Task: estimate the r2SCAN with HSE06 band edges result for oxygen at the nitrogen position (O_N) in AlLi3N2 [Ia-3] (position 8a, x/a = 0, y/b = 0, z/c = 0) (remark: further charges may be stable).
Answer: (+/0) CTL above the VBM 4.08 eV and (+/0) CTL below the CBM 0.07 eV

Task: estimate the r²SCAN result for Au6CaPd6 [Immm].
Answer: reflectivity (450 nm) 50 %, reflectivity (550 nm) 54 %, reflectivity (633 nm) 57 % and reflectivity (650 nm) 58 %

Task: estimate the HSE result for LiBeBr3 [P21/m].
Answer: calculated minimum direct band gap 5.93 eV and calculated E_gap with SO coupling 5.79 eV

Task: estimate the r²SCAN result for AgGa5In2 [P2_1/m].
Answer: silver 4d occupation number per atom 9.7, Ag 4d-band center vs. EF (occupied states) -5.20 eV, indium 5s occupation number per atom 1.3, In 5s-band center vs. EF (occupied states) -4.22 eV, indium 5p occupation number per atom 1.5 and In 5p-band center vs. EF (occupied states) -3.81 eV

Task: estimate the HSE06+SOC result for n-type conduction in BaGeO5Sn [C2/c].
Answer: S at carrier concentration 1e+18 cm⁻³ and T = 600 K -447 uV/K, S at carrier concentration 1e+19 cm⁻³ and T = 600 K -254 uV/K and S at carrier concentration 1e+20 cm⁻³ and T = 600 K -93 uV/K

Task: estimate the r2SCAN+rVV10 result for Fm-3m CaS(100) on Im-3 IrP3(100).
Answer: work of separation per unit area 0.620 J/m^2, shortest interatomic distance across the interface 2.23 angstrom and interface dipole -2.03 eV

Task: estimate the GGA-PBEsol result for AlC2CsOS5 [P1].
Answer: K0 29 GPa

Task: estimate the r²SCAN result for CuF5Mg [P2_1/c].
Answer: mean Bader basin volume V_Bader of Cu 6.9 Å^3, mean Bader basin volume V_Bader of Mg 4.8 Å^3 and mean Bader basin volume V_Bader of F 13.6 Å^3

Task: estimate the r2SCAN with HSE06 band edges result for a platinum monovacancy (V_Pt) in Ba4O10PtTi2 [Cmce] (in the growth environment that most promotes this defect) (remark: further charges may be stable).
Answer: energy of formation for net charge +2 with the electron chemical potential at the VBM 3.33 eV, energy of formation for net charge +1 with the electron chemical potential at the VBM 3.98 eV, energy of formation for net charge 0 with the electron chemical potential at the VBM 4.50 eV, energy of formation for net charge -2 with the electron chemical potential at the VBM 6.38 eV, energy of formation for net charge -3 with the electron chemical potential at the VBM 7.21 eV and energy of formation for net charge -4 with the electron chemical potential at the VBM 8.23 eV

Q: What does PET-MAD-S 1.6 (machine-learned potential) give for AgPt2Sn4 [R-3m]?
A: The C44 is 24.58 GPa, the Poisson's ratio (Voigt–Reuss–Hill average) is 0.348, the longitudinal acoustic velocity (polycrystalline average) is 3.383 km s⁻¹, the shear sound speed (polycrystalline) is 1.633 km s⁻¹ and the Debye temperature derived from elastic moduli is 194.1 K.

Q: What does r²SCAN give for Be12Pt [I4/mmm]?
A: The ⟨q_Bader⟩(Pt) is -2.27 e and the ⟨q_Bader⟩(Be) is 1.27 e.

Task: estimate the r2SCAN+U result for V4O7 [P-1].
Answer: volumetric mass density 4.69 g/cm³ and energy above the convex hull of competing phases -2 meV/atom

Task: estimate the GGA-PBEsol result for CdZnHg2STe3 [Amm2] (-2.4% biaxial strain in the (001) plane, other dimensions held).
Answer: lowest zone-centre optic mode frequency (negative when imaginary) 15.53 cm^-1

Task: estimate the r2SCAN+rVV10 result for I4/mcm Hf2Ge(112)/Pm-3m LaAlO3(110).
Answer: shortest interatomic distance across the interface 2.01 angstrom and interface dipole 0.65 eV

Task: estimate the PET-MAD-S 1.6 (machine-learned potential) result for GeIr2SiZr [I4mm] (-1.5% uniaxial deformation along [001]).
Answer: average volume per atom 15.9 Å^3/atom

Q: What does r2SCAN+rVV10 give for Bi2In2Se5 [P-3m1]?
A: The K0 is 40 GPa.